Computed values

r2SCAN gives HfZrNi<sub>4</sub>B<sub>4</sub> (Cmmm) ([001]–[010] shear strain: +2.4%) a softest optical mode frequency at q = 0 (negative if unstable) of 145.6 cm⁻¹.